## C15H17NO3 [P21]
r²SCAN+rVV10 results
distance to the convex hull: 255 meV atom⁻¹
cohesive energy per atom: 4.81 eV atom⁻¹
density: 1.42 g cm⁻³

## CrO4Ti [C2/m]
r²SCAN+U results
dNN(Cr–O): 1.70 Å
dNN(Ti–O): 1.83 Å

## Cu5Si2Te7 [C2]
r²SCAN+rVV10 results
mean Bader charge on copper atoms: 0.20 e
mean Bader charge on silicon atoms: 0.73 e
mean Bader charge on tellurium atoms: -0.35 e

## As2Li4O7 [P-1]
r²SCAN results
electron band mass: 0.63 m0

## LTO Nd2NiO4
r²SCAN+U and HSE06 results
static dielectric constant ε0: 35.2

## BaCrCuSe3 [P21/m], calculated at 300 K
r²SCAN results
50% thermal conductivity accumulation frequency: 35 cm⁻¹
90% thermal conductivity accumulation frequency: 102 cm⁻¹

## AlFeGe2 [R-3m]
r²SCAN results
density: 5.61 g cm⁻³
energy relative to competing phases: 105 meV atom⁻¹
cohesive energy per atom: 4.02 eV atom⁻¹
electronic density of states at the Fermi level N(EF): 0.25 per eV per atom

## PZnZr2 [P21/m]
r²SCAN results
spectral reflectance R(λ) at 450 nm: 44 %
spectral reflectance R(λ) at 550 nm: 45 %
spectral reflectance R(λ) at 633 nm: 47 %
spectral reflectance R(λ) at 650 nm: 47 %

## Ag2InAl2 [P4/mbm]
r²SCAN results
mean imaginary part of the interband dielectric function from 800 to 2500 nm: 60

## hexagonal LiPd(0001) on a monoclinic Mg3P2O8(011) substrate
r²SCAN+rVV10 results
remark: this method failed a lab check: work of separation
ideal work of separation (W_sep): 0.69 J m-2

## HgSeTeZn [R3m]
GGA-PBEsol results
theoretical bandgap energy: 0.00 eV

## As2Ca2Cd [Cmc21]
r²SCAN results
temperature coefficient of the valence band edge at 300 K (fixed lattice): 0.07 meV/K
VBM ZPR (fixed lattice): 22 meV
phonon-induced shift of the valence band top at T = 300 K in a fixed cell: 36 meV